Calculated properties

r2SCAN run on FeZrTe [F-43m] finished: powder d = 38.6 pm/V, largest d with pump and harmonic polarised alike = 52.7 pm/V, refractive index = 4.314, Miller ratio = 0.007 pm/V
r2SCAN run on Na2MgGeO4 [Pc] finished: powder d = 0.28 pm/V, largest d with pump and harmonic polarised alike = 0.48 pm/V, Miller ratio = 0.070 pm/V
r2SCAN run on SrCaAl2Si2N6 [P1, #1] finished: powder d = 1.81 pm/V, largest d with pump and harmonic polarised alike = 3.54 pm/V, Miller ratio = 0.043 pm/V
r2SCAN run on In7Te10 [R32, #155] finished: powder d = 19.3 pm/V, largest d with pump and harmonic polarised alike = 27.9 pm/V, Miller ratio = 0.047 pm/V